Simulation summary

At the r²SCAN level, the titanium tantalum carbide Ti3TaC (space group C2/m) shows an interband ε2 at 3 eV of 14 and an interband ε2 at 5 eV of 11.
According to r²SCAN, La5RhZn2 (space group Pbam) has an interband ε2 at 3 eV of 8.7 and an interband ε2 at 5 eV of 5.6.
At the r²SCAN level, intermetallic Sc4Cd3Al (space group P4/mmm) shows an interband ε2 at 3 eV of 9.9 and an interband ε2 at 5 eV of 7.4.
At the r²SCAN level, Sc4CON2 (space group I4/mmm) shows an interband ε2 at 3 eV of 7.1 and an interband ε2 at 5 eV of 6.7.